Calculated properties

Crystal	Space group	System	Theory	Flatness of the equilibrium crystal shape
ZrNa4S4	P4_2/nmc	face: (0 0 1)	r2SCAN+rVV10	1